First-principles data

Task: estimate the DFT (r2SCAN) result for ThRb₅O₅ in C2/m.
Answer: net spin moment with SOC 0.09 μB per formula unit

Q: What does DFT (r2SCAN) give for Zn₃PtSc₆ in P2₁/m?
A: The net spin moment with SOC is 0.89 μB per formula unit.

Task: estimate the DFT (r2SCAN) result for Sn₃CuLa₂ in Cm.
Answer: net spin moment with SOC 0.20 μB per formula unit

Task: estimate the DFT (r2SCAN) result for BiNi9TeS8 in P4/mmm.
Answer: net spin moment with SOC 0.00 μB per formula unit